Computed values

Calculations on cubic BiCo<sub>6</sub>Sc<sub>12</sub> (Im-3) with DFT (r2SCAN) yield an energy above hull of 38 meV/atom, a cohesive energy of 4.42 eV/atom, a states at Fermi level of 0.38 per eV per atom, an unenhanced Sommerfeld coefficient of 17.3 mJ/(mol K²), a density of 5.01 g/cm³ and a formation energy with spin-orbit coupling of -0.255 eV/atom.

With DFT (r2SCAN), we obtain for orthorhombic Zn<sub>3</sub>ZrMg (Cmcm) an energy above hull of 44 meV/atom, a cohesive energy of 2.61 eV/atom, a states at Fermi level of 0.48 per eV per atom, an unenhanced Sommerfeld coefficient of 5.70 mJ/(mol K²) and a density of 5.98 g/cm³.

Calculations on full-Heusler TiCo<sub>2</sub>Si with DFT (r2SCAN) yield an energy above hull of 0.0 meV/atom, a cohesive energy of 5.39 eV/atom, a states at Fermi level of 0.20 per eV per atom, an unenhanced Sommerfeld coefficient of 1.88 mJ/(mol K²) and a density of 6.90 g/cm³.

Calculations on orthorhombic AlGaYLa (Amm2) with DFT (r2SCAN) yield an energy above hull of 41 meV/atom, a cohesive energy of 4.20 eV/atom, a states at Fermi level of 0.64 per eV per atom, an unenhanced Sommerfeld coefficient of 6.00 mJ/(mol K²) and a density of 5.00 g/cm³.

Calculations on hexagonal Ga<sub>3</sub>FeSc<sub>3</sub>Ge<sub>2</sub> (P-62m) with DFT (r2SCAN) yield an energy above hull of 18 meV/atom, a cohesive energy of 4.30 eV/atom, a states at Fermi level of 0.24 per eV per atom, an unenhanced Sommerfeld coefficient of 5.13 mJ/(mol K²) and a density of 5.94 g/cm³.

With r²SCAN+rVV10, we obtain for Fr4BiBr (C2/c) an energy above hull of 46 meV/atom, a states at Fermi level of 0.03 per eV per atom, an unenhanced Sommerfeld coefficient of 0.42 mJ/(mol K²), a density of 5.94 g/cm³ and a formation energy with spin-orbit coupling of -0.942 eV/atom.

Calculations on monoclinic Al<sub>6</sub>Sr<sub>13</sub>Si<sub>8</sub>O (C2/m) with DFT (r2SCAN) yield an energy above hull of 5 meV/atom, a cohesive energy of 3.70 eV/atom, a states at Fermi level of 0.23 per eV per atom, an unenhanced Sommerfeld coefficient of 15.4 mJ/(mol K²) and a density of 3.24 g/cm³.

With DFT (r2SCAN), we obtain for rhombohedral InTlCd<sub>2</sub>La<sub>4</sub> (R-3m) an energy above hull of 0.0 meV/atom, a cohesive energy of 3.29 eV/atom, a states at Fermi level of 0.52 per eV per atom, an unenhanced Sommerfeld coefficient of 9.84 mJ/(mol K²), a density of 7.39 g/cm³ and a formation energy with spin-orbit coupling of -0.516 eV/atom.

Calculations on orthorhombic GaCoS (Pmn2<sub>1</sub>) with PBEsol+DMFT yield an electronic heat capacity coefficient γ of 4.353 mJ/(mol K²).

With DFT (r2SCAN), we obtain for Ca2Pt3CuAs4 (P-4m2) an energy above hull of 119 meV/atom, a cohesive energy of 4.41 eV/atom, a states at Fermi level of 0.25 per eV per atom, an unenhanced Sommerfeld coefficient of 5.9 mJ/(mol K²), a density of 9.02 g/cm³ and a formation energy with spin-orbit coupling of -0.738 eV/atom.

Calculations on triclinic BiPd<sub>8</sub>Sb<sub>2</sub> (P-1) with DFT (r2SCAN) yield an energy above hull of 11 meV/atom, a cohesive energy of 4.03 eV/atom, a states at Fermi level of 0.29 per eV per atom, an unenhanced Sommerfeld coefficient of 7.5 mJ/(mol K²), a density of 11.33 g/cm³ and a formation energy with spin-orbit coupling of -0.350 eV/atom.

With DFT (r2SCAN), we obtain for monoclinic ordered Ba<sub>0.5</sub>Ca<sub>1.5</sub>Zn (C2/m) an energy above hull of 35 meV/atom, a cohesive energy of 2.01 eV/atom, a states at Fermi level of 0.86 per eV per atom, an unenhanced Sommerfeld coefficient of 6.09 mJ/(mol K²) and a density of 2.99 g/cm³.

With r²SCAN, harmonic, we obtain for rhombohedral Pd<sub>3</sub>Te<sub>2</sub> (R32) a ratio of the lowest phonon gap's upper edge to its lower (1 if there is no gap) by r2SCAN of 1, a zero-point energy by r2SCAN of 23.8 meV per atom and a vibrational entropy at 298 K by r2SCAN of 197.0 J/(mol K).

Calculations on orthorhombic GaCuSeS (I2<sub>1</sub>2<sub>1</sub>2<sub>1</sub>) with DFT (r2SCAN) yield a vibrational entropy (50 K) of 15.2 J/(mol K), a vibrational entropy (100 K) of 45.2 J/(mol K), a vibrational entropy (200 K) of 95.6 J/(mol K), a vibrational entropy (298 K) of 130.8 J/(mol K), a vibrational entropy (600 K) of 197.6 J/(mol K) and a vibrational entropy (1000 K) of 248.0 J/(mol K).

Calculations on tetragonal Al<sub>3</sub>Os<sub>2</sub>Re<sub>2</sub> (I4/mmm) with a learned potential, quasi-harmonic to first order, at constant pressure, on a structure that the potential relaxed and DFT didn't yield a heat capacity at constant pressure at 300 K by a learned potential of 157.5 J/(mol K).

Calculations on orthorhombic Sc<sub>4</sub>CaS<sub>6</sub> (Cmcm) with DFT (r2SCAN) yield an energy above hull of 36 meV/atom, a cohesive energy of 5.49 eV/atom, a states at Fermi level of 0.38 per eV per atom, an unenhanced Sommerfeld coefficient of 9.8 mJ/(mol K²) and a density of 3.17 g/cm³.

With PBEsol+DMFT, we obtain for trigonal NbTa<sub>2</sub>Hf<sub>9</sub>O<sub>3</sub> (P-3m1) an electronic heat capacity coefficient γ of 20.10 mJ/(mol K²).

With r²SCAN+rVV10, we obtain for BaSb (P-62m) a vibrational entropy (50 K) of 20.0 J/(mol K), a vibrational entropy (100 K) of 46.2 J/(mol K), a vibrational entropy (200 K) of 78.2 J/(mol K), a vibrational entropy (298 K) of 97.8 J/(mol K), a vibrational entropy (600 K) of 132.2 J/(mol K) and a vibrational entropy (1000 K) of 157.8 J/(mol K).

With PBEsol+DMFT, we obtain for tetragonal AgTi<sub>2</sub> (I4/mmm) an electronic heat capacity coefficient γ of 4.833 mJ/(mol K²).

Calculations on hexagonal Ag<sub>2</sub>Ti (P6/mmm) with DFT-PBEsol yield an entropy at 298.15 K of 112.47 J/(mol K).

With PBEsol+DMFT, we obtain for tetragonal TaTiS (P4/nmm) an electronic heat capacity coefficient γ of 3.666 mJ/(mol K²).

With PBEsol+DMFT, we obtain for orthorhombic V<sub>2</sub>ZrN (Cmmm) an electronic heat capacity coefficient γ of 12.748 mJ/(mol K²).

With DFT (r2SCAN), we obtain for tetragonal MnZrHf<sub>2</sub> (P4/mmm) an energy above hull of 102 meV/atom, a cohesive energy of 5.39 eV/atom, a states at Fermi level of 0.97 per eV per atom, an unenhanced Sommerfeld coefficient of 9.12 mJ/(mol K²), a density of 10.16 g/cm³ and a formation energy with spin-orbit coupling of 0.013 eV/atom.

With r²SCAN, harmonic, at constant volume, we obtain for tetragonal BeNi<sub>2</sub> (I4/mmm) a harmonic heat capacity at 298 K by r2SCAN of 61.5 J/(mol K).

Calculations on monoclinic ZnH<sub>2</sub>C<sub>4</sub>O<sub>4</sub> (C2/c) with DFT (r2SCAN) yield a vibrational entropy (50 K) of 18 J/(mol K), a vibrational entropy (100 K) of 53 J/(mol K), a vibrational entropy (200 K) of 113 J/(mol K), a vibrational entropy (298 K) of 162 J/(mol K), a vibrational entropy (600 K) of 279 J/(mol K) and a vibrational entropy (1000 K) of 390 J/(mol K).

Calculations on xenotime thulium phosphate (TmPO4) with DFT (r2SCAN) yield a vibrational entropy (50 K) of 4.8 J/(mol K), a vibrational entropy (100 K) of 22.2 J/(mol K), a vibrational entropy (200 K) of 62.4 J/(mol K), a vibrational entropy (298 K) of 97.2 J/(mol K), a vibrational entropy (600 K) of 178.2 J/(mol K) and a vibrational entropy (1000 K) of 247.8 J/(mol K).

With r²SCAN+DMFT at 600 K with a fixed double counting, we obtain for orthorhombic Pt<sub>5</sub>Co<sub>3</sub> (Cmmm) a magnetic ions' share of the states at the poorer edge of the gap by DMFT, taken as 0 if there is no gap or a wide band sets it of 0.00 % and an electronic heat capacity coefficient by DMFT of 119.2 mJ/(mol K²).

With r²SCAN, quasi-harmonic to first order, at constant pressure, with the electrons' part, if any, we obtain for trigonal Mg<sub>9</sub>Sr<sub>8</sub>Na<sub>7</sub> (P-3m1) a heat capacity at constant pressure at 300 K by r2SCAN of 610 J/(mol K).

Calculations on monoclinic Al<sub>6</sub>Pt<sub>3</sub>La (P2<sub>1</sub>/m) with DFT (r2SCAN) yield an energy above hull of 79 meV/atom, a cohesive energy of 5.22 eV/atom, a states at Fermi level of 0.35 per eV per atom, an unenhanced Sommerfeld coefficient of 8.3 mJ/(mol K²), a density of 8.08 g/cm³ and a formation energy with spin-orbit coupling of -0.965 eV/atom.

Calculations on pre-perovskite PTO (PbTiO3) (I4/m) with DFT (r2SCAN) yield a vibrational entropy (50 K) of 15.0 J/(mol K), a vibrational entropy (100 K) of 39.0 J/(mol K), a vibrational entropy (200 K) of 84.5 J/(mol K), a vibrational entropy (298 K) of 121.0 J/(mol K), a vibrational entropy (600 K) of 197.0 J/(mol K) and a vibrational entropy (1000 K) of 258.5 J/(mol K). In experiments on PbTiO3 (distorted CaTiO3 type, P4mm), the standard entropy is 26.75 cal/(mol K) (298 K).

Calculations on Ba2Cd (I4/mmm) with r²SCAN+rVV10 yield an energy above hull of 0.0 meV/atom, a cohesive energy of 2.18 eV/atom, a states at Fermi level of 1.04 per eV per atom, an unenhanced Sommerfeld coefficient of 7.35 mJ/(mol K²) and a density of 4.66 g/cm³.

Calculations on tetragonal Pd<sub>4</sub>Mn (I4/m) with DFT (r2SCAN) yield a vibrational entropy (50 K) of 17.0 J/(mol K), a vibrational entropy (100 K) of 62.0 J/(mol K), a vibrational entropy (200 K) of 133.0 J/(mol K), a vibrational entropy (298 K) of 179.5 J/(mol K), a vibrational entropy (600 K) of 265.0 J/(mol K) and a vibrational entropy (1000 K) of 328.0 J/(mol K).